DFT results

crystal & space group & method & result \\
\hline
WNbCu3Al3 & P4mm & PET-OMAD-S (machine-learned potential) & conventional cell volume (Z = 1) 112.5 Å³ \\
Nb4C3Si & P63/mmc & PET-MAD-S 1.6 (machine-learned potential) & unit cell volume (16 atoms) 201.9 Å³; volume per atom 12.62 Å³ \\